First-principles data

Task: estimate the PBEsol+DMFT result for ZrTiPd (I4mm, tetragonal).
Answer: Sommerfeld coefficient γ 7.116 mJ/(mol K²)

Task: estimate the r2SCAN result for Hf5NbC5 (C2/m).
Answer: energy above the convex hull 75 meV per atom, E_coh per atom 7.86 eV per atom, density of states at the Fermi energy 0.26 per eV per atom, bare Sommerfeld coefficient 6.8 mJ/(mol K²), theoretical density 11.87 g/cc and spin-orbit-corrected formation energy per atom -0.923 eV per atom

Q: What does PBEsol+DMFT give for WMoAsPBr2 (P3m1, trigonal) (2/2 superlattice)?
A: The Sommerfeld coefficient γ is 1.356 mJ/(mol K²).

Task: estimate the r2SCAN result for Ag6ZnIn (R-3, rhombohedral).
Answer: energy above the convex hull 103 meV per atom, E_coh per atom 2.58 eV per atom, density of states at the Fermi energy 0.32 per eV per atom, bare Sommerfeld coefficient 6.08 mJ/(mol K²) and theoretical density 9.51 g/cc

Q: What does r2SCAN+U give for BaFe2(P2O7)F2 (Pmmn, orthorhombic)?
A: The vibrational contribution to the entropy at 50 K is 21 J/(mol K), the vibrational contribution to the entropy at 100 K is 78 J/(mol K), the vibrational contribution to the entropy at 200 K is 192 J/(mol K), the vibrational contribution to the entropy at 298 K is 283 J/(mol K), the vibrational contribution to the entropy at 600 K is 482 J/(mol K) and the vibrational contribution to the entropy at 1000 K is 647 J/(mol K).

Task: estimate the PET-OMAD-S (machine-learned potential) result for TaAl3 (tantalum trialuminide) (P4/mmm, tetragonal).
Answer: entropy at 298.15 K 113.08 J/(mol K)

Q: What does r2SCAN give for Y8Ge3AsS4 (R-3m, rhombohedral)?
A: The energy above the convex hull is 17 meV per atom, the E_coh per atom is 5.51 eV per atom, the density of states at the Fermi energy is 0.16 per eV per atom, the bare Sommerfeld coefficient is 6.1 mJ/(mol K²) and the theoretical density is 5.00 g/cc.

Task: estimate the r2SCAN result for Sc2RhPt (P4/mmm, tetragonal).
Answer: energy above the convex hull 20 meV per atom, E_coh per atom 5.97 eV per atom, density of states at the Fermi energy 0.47 per eV per atom, bare Sommerfeld coefficient 4.40 mJ/(mol K²), theoretical density 9.39 g/cc and spin-orbit-corrected formation energy per atom -1.164 eV per atom